First-principles data

tetragonal Mg5Y in P4/mmm was studied in GGA-PBEsol, where its cell volume (Z = 1) equals 141.8 Å³.
orthorhombic W3TaMo2Al2 in Pmm2 was studied in EAM (force field), where its unit cell volume equals 135.0 Å³ and its number of atoms in the cell equals 8.
Within GGA-PBEsol, orthorhombic Fe4PdNi5 in Pmmm is found to have a unit-cell volume of 112.1 Å³ and a number of atoms in the cell of 10.
Y2GeI2 in P3m1 was studied in r²SCAN+rVV10, where its unit cell volume (5 atoms) equals 162.8 Å³ and its volume per atom equals 32.55 Å³.